DFT results

Co1 Pt7 (I4/mmm) by SevenNet-0 (machine-learned potential) → volume of the unit cell 244.2 Å³, number of atoms in the cell 16
Ge8 Hf2 Nb1 W1 (Pmmm) by PET-OMAD-S (machine-learned potential) → volume of the unit cell (12 atoms) 196.3 Å³
Sr2FeRuO6 (P4/mmm) by r2SCAN → volume of the unit cell (Z = 1) 120.8 Å³, volume per atom 12.08 Å³
Ca1 La1 Ni1 O6 Ta1 (P2₁) by r2SCAN+U → volume of the unit cell 245.2 Å³, number of formula units Z 2
Mn3 S2 Se1 (P6̄2m) by r2SCAN → volume of the unit cell 215.0 Å³, number of formula units Z 2
Sc1 Sr1 Zn4 (Pmmm) by PET-OMat-S (machine-learned potential) → volume of the unit cell 124.2 Å³, number of atoms in the cell 6, volume per atom 20.70 Å³
F12 Mn4 Rb3 (P4/mmm) by r2SCAN → volume of the unit cell (Z = 1) 284.4 Å³
Cd1 Hg2 Mg3 Te8 Zn2 (C2) by PBE → volume of the unit cell (32 atoms) 1085 Å³